Simulation summary

WC run on rhombohedral chromic bromide finished: total magnetic moment = 3.0 μB/formula unit
r2SCAN run on Ca2As (#139) finished: total magnetic moment = 0.00 μB/formula unit
PBEsol run on NaTiNBr (R3m) (remark: another spin order may be lower) finished: total magnetic moment = 0.92 μB/formula unit
r2SCAN+U run on Ga3MoO6 (P21/m) finished: total magnetic moment = 0.00 μB/formula unit